First-principles data

1. GaAg2SrS4 in I-42m: DFT-PBEsol density of states within about 0.2 eV of the Fermi energy 0.335 states/eV per atom
2. Rh2BaSb2 in I4/mmm: DFT (LDA) density of states within about 0.2 eV of the Fermi energy 0.883 states/eV per atom